## Sr2PbMnBr8 (space group P2/m)
DFT-HSE06 results
calculated least direct gap: 4.30 eV
calculated band gap with spin-orbit coupling: 3.69 eV

## monoclinic V-Mo-Ni compound VMoNi4 (space group C2/m)
DFT-r2SCAN results
mean interband ε2 from 800 to 2500 nm: 41

## orthorhombic SrAu2GeO4 (space group I222), -1% uniaxial strain along [010]
DFT-PBEsol results
energy relative to the unstrained cell: 0.567 meV/atom
uniaxial stress, positive in tension: -1.011 GPa

## triclinic K2GeSe3 (space group P-1), Sr-on-K substitution (SrK) (site 1 of 2), 1 in 12
DFT-HSE06 results
calculated gap between filled and empty levels: 0.000 eV

## rhombohedral PbSnSSe (space group R-3m), -3% biaxial strain in the (0001) plane
DFT-r2SCAN results
energy relative to the unstrained cell: 12.64 meV/atom
mean in-plane stress, positive in tension: -2.523 GPa

## C2/m TaAs2(10-1) on P-3m1 BaMg2Bi2(0001)
r²SCAN+rVV10 results
shortest distance across: 2.60 Å

## V2OS2 (space group I4/mmm)
r²SCAN+D4 results
calculated band gap: 0.00 eV

## tetragonal Cd2SnGeP4 (space group I-4)
DFT-r2SCAN results
largest shear thickness coupling k2: 0.3 %
largest clamped film e31f: 0.12 C/m²
largest harvesting figure: 0.1 GPa

## tetragonal V2CrIr2CuAl2 (space group P-4m2)
DFT-r2SCAN results
highest NQR line (Al): 0.931 MHz

## tetragonal Ni-Ir-Ga compound NiIr4Ga5 (space group P4/mmm)
DFT-r2SCAN results
states at the Fermi level: 0.35 per eV per atom

## monoclinic In2Ta3Cl9 (indium tantalum chloride) (space group C2/m)
r²SCAN+rVV10 results
bulk over shear modulus: 2.74
longitudinal sound speed: 2.43 km/s
transverse sound speed: 1.20 km/s
mean sound speed: 1.35 km/s
Debye temperature: 138 K
minimum lattice thermal conductivity: 0.32 W/(m K)

## orthorhombic Ca-La-Zn compound CaLa2Zn2 (space group Cmcm)
DFT-r2SCAN results
unscreened plasma energy of free electrons: 2.64 eV
least unscreened plasma energy over polarisations: 2.21 eV
lowest plasmon: 11.35 eV
plasmonic quality −ε1/ε2 at 633 nm: 0.50
sunlight absorbed by an opaque piece: 34 %
daylight through a 10 nm film: 26 %